Simulation summary

We ran PBEsol on HSE06 bands + SOC on rhombohedral AlInSb2 (space group No. 160) (remark: doubtful: differences from other cells or methods may come from unequal k-meshes, smearings or other settings) and found that its orientation-averaged electron mobility at 300 K is 7705 cm2/V·s, its basal-plane electron mobility at 300 K is 7967 cm2/V·s and its electron mobility along the c axis at 300 K is 7179 cm2/V·s.